Simulation summary

Formula & Symmetry & Case & Theory & Result \\
\hline
monoclinic Ti8O13 & C2/m, #12 & - & r2SCAN, harmonic, at constant volume & harmonic heat capacity at 298 K by r2SCAN 397 J/(mol K) \\
monoclinic PaTcO5 & C2/c, #15 & - & DFT-r2SCAN & energy above hull 46 meV/atom; cohesive energy 6.49 eV/atom; states at Fermi level 0.29 per eV per atom; unenhanced Sommerfeld coefficient 4.83 mJ/(mol K²); density 7.10 g/cm³; formation energy with spin-orbit coupling -2.670 eV/atom \\
monoclinic Ni3PdSi4 & P2_1/m, #11 & - & DFT-r2SCAN & specific heat at 300 K 0.458 J/(g K); electrons part of heat capacity 1.6 J/(mol K) \\
monoclinic ScNb2O6 & P2_1, #4 & +1% uniaxial strain parallel to [100] & PBEsol+DMFT & electronic heat capacity coefficient γ 11.709 mJ/(mol K²) \\